First-principles data

Formula  Symmetry  Case  Functional  Calculated bandgap energy [eV]  lab value
CuMgMo2N3 (copper magnesium molybdenum nitride)  P1, triclinic  -  DFT (r2SCAN)  0.00  -
Bi2Mo3O12  P21/c  -  hybrid DFT (HSE06)  3.99  band gap = 2.88 eV
LaLuSbBi  Cm  -  hybrid DFT (HSE06)  0.00  -
BaAgPO4  I-4  -  DFT (PBEsol)  2.39  -
β-cristobalite SiO2  Fd-3m, cubic  -  DFT (r2SCAN)  6.05  SiO2 (phase not stated): band gap = 9.0 eV (300 K)
beta-acetonitrile (C2H3N)  -  +1.5% uniaxial strain along [010]  M06  8.97  -
Sr2As3P3  Cm, monoclinic  -  DFT-LDA  0.00  -
CsTl2MgF5  Immm  -  hybrid DFT (HSE06)  4.78  -
C2H7N4NaO2  Pnma, orthorhombic  -  r2SCAN+rVV10  5.31  -
orthorhombic GeS  Pnma, orthorhombic  -  GW (G0W0 from r2SCAN)  1.83  band gap = 1.65 eV (orthorhombic, direct)
Ag-Al compound Ag5Al2  P-1, triclinic  -  SG4  0.00  -
CaHfSi2O7  C2, monoclinic  -  hybrid DFT (HSE06)  6.95  -